* GaInBa2Se5 (space group Cmc21), at 300 kelvin: r2SCAN+rVV10 median group velocity of heat-carrying phonons along the direction of lowest thermal conductivity 1.7 km s⁻¹, median phonon scattering time for heat-carrying modes in the direction of poorest heat conduction 13 ps
* Zn4MgO5 (space group P3m1): DFT (r2SCAN) magnesium phonon band centre 362 cm^-1, zinc phonon band centre 185 cm^-1, oxygen phonon band centre 451 cm^-1
* IrV2 (space group I4/mmm): PET-OMat-S (machine-learned potential) formation energy -0.38 eV per atom
* PbAgSm (space group P63mc): DFT (r2SCAN) shortest Ag–Pb bond length 2.87 Å, shortest Sm–Ag bond length 3.12 Å
* germanium ditelluride (space group I-42d): HSE06 with spin-orbit coupling where it matters, at 300 K electron density-of-states effective mass (HSE06) 0.67 mₑ
* RhTa (space group P2/m): hybrid DFT (HSE06) (remark: doubtful: it includes the strain energy of another functional's geometry) relative total energy (P4/mmm phase taken as zero) 21.41 meV per atom
* Y3InN (space group Pm-3m): DFT (r2SCAN) absorption cross section per unit volume of a small sphere in water from 400 to 700 nm 16 μm²/μm³, absorption cross section per unit volume of a small sphere in water from 700 to 1350 nm 2.0 μm²/μm³
* Al2GaC (space group P63/mmc): DFT (r2SCAN) bulk modulus B0 115 GPa
* cesium potassium antimonide (space group Fm-3m), antimony-121 Mössbauer spectra: r2SCAN+rVV10 Sb IS vs. InSb 1.16 mm/s, e²qQ for Sb 0.00 mm/s
* C9H5CrNO4 (space group P21/c), H vacancy (V_H), Wyckoff 4e, x = 0.47, y = 0.16, z = 0.99, equilibrated with the competing phases the compound would decompose into: r2SCAN+rVV10 with HSE06 band edges ΔHf (EF = E_VBM + Eg/2) 1.46 eV
* GeFe2O4 (space group Fd-3m), -1% biaxial strain in the (111) plane: DFT-PBEsol magnetic moment per atom 1.14 μB per atom
* PrScO3 (space group Pnma): MS2 formation energy -3.58 eV per atom
* Ta3N5(001) with a MnAl(201) overlayer: r2SCAN+rVV10 smallest cross-interface atomic separation 1.91 Å, dipole potential step across the interface 0.98 eV
* NbSb2(001) with a RuO2(100) overlayer: r2SCAN+rVV10 W_sep 3.40 J/m2, smallest cross-interface atomic separation 1.91 Å, ΔΦ (RuO2 relative to NbSb2) 2.06 eV
* CoHgCs2Cl6 (space group Fm-3m): r2SCAN+U+rVV10 E_above_hull 19 meV per atom, crystallographic density Dx 4.57 g/cm³, formation energy with SOC -1.502 eV per atom
* BeInAlSe3S (space group P1): DFT (r2SCAN) crystallographic density Dx 4.248 g/cm³, average nearest-neighbor distance 2.253 Å, cell parameter a 5.566 Å, lattice constant b 5.582 Å, unit-cell parameter c 6.563 Å, average distance from Se to its 3 nearest neighbors 2.417 Å
* Ga2BaSe2S2 (space group Cccm): r2SCAN+rVV10 shifted to the HSE06 gap direct absorption onset at α = 1 μm⁻¹ 4.13 eV, theoretical excess of the optical onset over the energy gap 0.97 eV, direct absorption onset at α = 10 μm⁻¹ 4.28 eV, direct contribution to the absorption coefficient at 589 nm 0.00 per μm, ideal solar cell efficiency η (thickness L = 0.5 μm, direct absorption) 0.0 %
* Ru2FeNb3 (space group Cmmm): DFT (r2SCAN) theoretical VBM–CBM gap 0.00 eV
* MnCu2Cl6 (space group P21/c): r2SCAN+U E_above_hull 69 meV per atom, crystallographic density Dx 3.40 g/cm³
* AgPdCaBa (space group R3m): DFT (r2SCAN) real part of the dielectric function at 633 nm -5.0, ε″(633 nm) 9.5
* Cr3NaO8 (space group C2/m): hybrid DFT (HSE06) theoretical VBM–CBM gap 3.15 eV
* Zn6MgTe7 (space group R3m), under biaxial strain of +1.5% in the (11-20) plane: DFT-PBEsol me* 0.09 mₑ
* CsRbSnTeS2 (space group C2/m), at 300 K: r2SCAN+rVV10 phononic part of the thermal conductivity 0.52 W/(m·K), isotopically pure lattice thermal conductivity 0.52 W/(m·K), phonon thermal conductivity for a grain size of 100 nm 0.47 W/(m·K), lattice contribution to the thermal diffusivity 0.48 mm²/s, CV 1.07 MJ/(m³ K), anharmonic phonon linewidth as a percentage of phonon frequency (weighted by heat capacity) 6.6
* AgYBaSe3 (space group P21/m): r2SCAN+rVV10 shifted to the HSE06 gap theoretical excess of the optical onset over the energy gap 0.62 eV, direct absorption onset at α = 10 μm⁻¹ 3.37 eV, direct contribution to the absorption coefficient at 589 nm 0.16 per μm, ideal solar cell efficiency η (thickness L = 0.5 μm, direct absorption) 12.3 %
* AlIn2As3 (space group I-4m2), negative charge carriers (e⁻): r2SCAN + SOC Seebeck coefficient at 900 K and a carrier concentration of 1e+18 cm⁻³ -300 μV/K, Seebeck coefficient at 900 K and a carrier concentration of 1e+19 cm⁻³ -138 μV/K
* glassy 75SnO2–16.2In2O3–8.8Ga2O3 (mol%): r2SCAN+rVV10 (remark: a learned potential made the glass; this method failed its lab check; its conductivities tend to be low) κAF at 100 K 0.445 W/(m·K), κAF at 150 K 0.592 W/(m·K), κAF at 200 K 0.695 W/(m·K), κAF at 250 K 0.768 W/(m·K), κAF at 400 K 0.883 W/(m·K), κAF at 500 K 0.918 W/(m·K)
* SrAg2GaAl (space group Imm2): DFT (r2SCAN) crystallographic density Dx 6.006 g/cm³, average nearest-neighbor distance 2.759 Å, cell parameter a 4.438 Å, lattice constant b 4.556 Å, unit-cell parameter c 10.94 Å, average of the 4 shortest interatomic distances from the Al site 2.668 Å
* IrTiHf2O8 (space group C2/m): vdW-DF2 (remark: doubtful: it includes the strain energy of another functional's geometry) formation energy -3.02 eV per atom
* Zr6Ba2BCl17 (space group I4/m): r2SCAN+rVV10 barium phonon band centre 65 cm^-1, zirconium phonon band centre 196 cm^-1, boron phonon band centre 622 cm^-1, chlorine phonon band centre 184 cm^-1
* Au(111) on Nb2O5(110) (B-type pentoxide structure): r2SCAN+rVV10 interface spacing 2.34 Å
* Pd9B2 (space group P-31m): DFT (r2SCAN) crystallographic density Dx 10.78 g/cm³, decomposition energy ΔEd (compound minus competing phases) 53 meV per atom, energy of cohesion 4.66 eV per atom, N(EF) 0.40 per eV per atom
* BaZn2Ga2N4 (space group P42/m): DFT (r2SCAN) formation energy -0.49 eV per atom